Simulation summary

Crystal, Symmetry, Method, Remark, Result
Al2BeSiN4, I-4, r2SCAN, -, unit cell volume 149.8 Å³; number of atoms in the cell 16
Pt3Te2, R32, r²SCAN+rVV10, -, "unit cell volume (hexagonal axes, Z = 3) 313.9 Å³"
lacunar spinel GaNb4S8, -, TM, -, conventional cell volume (52 atoms) 989.2 Å³
Pb4CaSe5, R-3m, r²SCAN+rVV10, -, "cell volume V (hexagonal axes, Z = 3) 853.2 Å³"
AuPtRuV, Pmmm, r2SCAN, doubtful, conventional cell volume (4 atoms) 59.70 Å³
LiO2, Cccm, r2SCAN, -, unit-cell volume (12 atoms) 139.2 Å³
ThLiNSe, R-3m, HSE06, -, unit-cell volume (hexagonal axes) 454.2 Å³; number of formula units Z 6; volume per atom 18.93 Å³
Ti5PtBa6O18, P3m1, r2SCAN, -, unit-cell volume 400.8 Å³; number of atoms in the cell 30
HfFePdSi2, I-4m2, PBE, -, volume of the conventional unit cell 146.6 Å³; number of atoms in the cell 10
quaternary Heusler SnNiCoMn, F-43m, r2SCAN, -, conventional cell volume 220.0 Å³; number of formula units Z 4
SnCu2Pd8, C2/m, r2SCAN, -, conventional cell volume 324.3 Å³; number of atoms in the cell 22
TbIr2Si2, P4/nmm, r2SCAN, -, volume of the conventional unit cell (Z = 2) 165.9 Å³
KTaO3 (KTO), R-3, r2SCAN, -, unit-cell volume (hexagonal axes) 456.3 Å³; number of formula units Z 6
MnNaF4, C2/m, r2SCAN, -, cell volume 154.6 Å³; number of atoms in the cell 12
TlAu2Cs2, C2/c, r2SCAN, -, volume of the unit cell 729.2 Å³; number of atoms in the cell 20; volume per atom 36.46 Å³
GaSc, Cmcm, r2SCAN, -, volume of the conventional unit cell (8 atoms) 159.3 Å³
CoZnCa3O6, C2/c, r²SCAN+U, -, unit-cell volume 512.6 Å³; number of atoms in the cell 44
BeCd3Se4, R3m, r²SCAN+rVV10, -, conventional cell volume (hexagonal axes) 611.4 Å³; number of atoms in the cell 24
CsRbMoO4, P21/m, r2SCAN, -, cell volume V (14 atoms) 301.3 Å³; volume per atom 21.52 Å³
TiZrTe6, Pm, HSE06+D3(BJ), -, volume of the unit cell 206.8 Å³; number of atoms in the cell 8; volume per atom 25.85 Å³
PtCo3GeSi3, R3, r2SCAN, -, "conventional cell volume (hexagonal axes, 24 atoms) 283.7 Å³"
LiNbO3-type zinc metagermanate, -, HSE06, -, cell volume (hexagonal axes) 284.8 Å³; number of formula units Z 6
K2YF5 (potassium yttrium pentafluoride), Pnma, r2SCAN, -, cell volume V 509.8 Å³; number of atoms in the cell 32; volume per atom 15.93 Å³
cubic rhenium trioxide, -, PET-OMAD-S (machine-learned potential), -, unit cell volume 52.65 Å³; number of formula units Z 1